compound; method; fluorine K-edge XANES linear dichroic signal [Mb]; BSE depth of the lowest-energy F K-edge XAS peak below the CBM [eV]
α-F₂Kr; BSE on r2SCAN; 9.94; 5.6